Simulation summary

chalcopyrite CuGaTe$_2$
functional: HSE06+D3
unit cell volume (Z = 4): 419.8 Å³

La$_7$Te$_8$ (space group Cmcm)
functional: r2SCAN+rVV10
unit cell volume: 2096 Å³
number of atoms in the cell: 60

YLu$_3$Cu$_4$C$_4$ (space group Fmm2)
functional: DFT-PBEsol
unit cell volume: 704.8 Å³
number of formula units Z: 4

YSc5Ni6 (space group Cmmm)
functional: DFT-r2SCAN
unit cell volume: 388.1 Å³
number of atoms in the cell: 24

fcc Ca
functional: DFT-PBE
unit cell volume (4 atoms): 169.1 Å³
volume per atom: 42.28 Å³

GeTeS$_4$ (space group P6$_3$/mmc)
functional: r2SCAN+rVV10
unit cell volume (Z = 2): 262.0 Å³

LuMn$_5$Bi$_6$ (space group R3m)
functional: DFT-r2SCAN
unit cell volume (hexagonal axes, 108 atoms): 2763 Å³
volume per atom: 25.58 Å³

TiV$_2$C (space group P4/nmm)
functional: DFT-r2SCAN
unit cell volume: 97.76 Å³
number of formula units Z: 2

GaAlO$_3$ (space group R$\bar{3}$)
functional: MACE-MPA-0+D3(BJ) (machine-learned potential)
unit cell volume (hexagonal axes, Z = 6): 275.3 Å³
volume per atom: 9.177 Å³

InGaSe$_3$ (space group P6$_3$/mmc)
functional: DFT-PBEsol
unit cell volume: 245.7 Å³
number of formula units Z: 2

Er₂CuB₄O₁₀ (space group P2₁/c)
functional: r2SCAN+U
unit cell volume (34 atoms): 302.9 Å³

NbWS$_4$ (space group P$\bar{6}$m2)
functional: rev-vdW-DF2
unit cell volume (6 atoms): 112.0 Å³

B2 RhAl (space group Pm$\bar{3}$m)
functional: DFT-r2SCAN
unit cell volume: 26.40 Å³
number of formula units Z: 1

orthorhombic Bi$_2$S$_3$
functional: r2SCAN+rVV10
unit cell volume (Z = 4): 536.2 Å³

Na$_6$Si$_3$OS$_8$ (space group P2$_1$/c)
functional: revTPSS
unit cell volume: 1608 Å³
number of atoms in the cell: 72
volume per atom: 22.33 Å³

Li$_2$CaMoF$_8$ (space group I$\bar{4}$)
functional: r2SCAN+U
unit cell volume (Z = 2): 265.7 Å³

VRu$_2$B (space group P2$_1$/m)
functional: DFT-r2SCAN
unit cell volume: 91.68 Å³
number of atoms in the cell: 8

Hf$_2$RuZn (space group P4/mmm)
functional: PET-MAD-S 1.6 (machine-learned potential)
unit cell volume: 69.47 Å³
number of formula units Z: 1

Cu$_2$Ag$_2$In (space group Cm)
functional: DFT-r2SCAN
unit cell volume: 157.6 Å³
number of atoms in the cell: 10

Sc$_5$AlN$_6$ (space group P2/m)
functional: r2SCAN0
unit cell volume (12 atoms): 129.4 Å³

LiZrRhSi (space group F$\bar{4}$3m)
functional: DFT (LDA)
unit cell volume: 226.3 Å³
number of formula units Z: 4
volume per atom: 14.15 Å³

Ga$_5$N$_3$P$_2$ (space group R3m)
functional: HISS
unit cell volume (hexagonal axes, Z = 3): 430.4 Å³
volume per atom: 14.35 Å³

Tl2Hg4AlCl9 (space group P1)
functional: HSEsol
unit cell volume (16 atoms): 492.2 Å³
volume per atom: 30.76 Å³

YRhNiIn (space group Imm2)
functional: DFT-r2SCAN
unit cell volume (Z = 2): 140.5 Å³
volume per atom: 17.57 Å³